First-principles data

compound & symmetry & functional & result \\
\hline
In$_{4}$SbN$_{3}$ & Pm$\bar{3}$m, no. 221 & GFN1-xTB (tight binding) & cell volume (Z = 1) 146.6 Å³ \\
Mg$_{2}$Cu$_{3}$Bi & R$\bar{3}$m, no. 166 & HISS & cell volume (hexagonal axes, 18 atoms) 335.2 Å³ \\